First-principles data

According to r2SCAN, Ru4IrGa5 (P4/mmm, no. 123) has a spin polarization at the Fermi level of -4 %.